Lu2Ti4O11 (space group C2/c), interstitial H, in the growth that favours it most by r²SCAN with HSE06 band edges (remark: further charges may be stable) -> formation energy at the VBM for charge state +1 -2.60 eV, formation energy at the VBM for charge state 0 1.34 eV, formation energy at the VBM for charge state -1 6.52 eV
InAl₄BiSb₄ (space group R3m), wavelength: 940, thickness: 800, diameter: 10, bias: 2.8, gap: HSE06, bands: hse06 by HSE06, with r²SCAN's spin-orbit correction -> computed band gap energy E_g of the photodiode material 0.96 eV
Ag6AuSb (space group P4/mmm) by r2SCAN meta-GGA -> electric field gradient (EFG) V_zz at antimony nuclei -5.80 ×10²¹ V/m², antimony electric field gradient (EFG) asymmetry parameter 0.00, Sb quadrupolar coupling constant C_Q (absolute value) 76.1 MHz, highest NQR transition frequency for Sb 22.8 MHz
HgPd₂PtO₆ (space group Cmmm) by r2SCAN meta-GGA -> plasma frequency 0.68 eV, root-mean-square Fermi velocity 1.21 ×10⁵ m/s, ρ·λ 160 ×10⁻¹⁶ Ω m², lowest plasma frequency ω_p 0.31 eV, maximum plasma energy ħω_p 1.04 eV, ρ_0λ along the best axis 80.7 ×10⁻¹⁶ Ω m²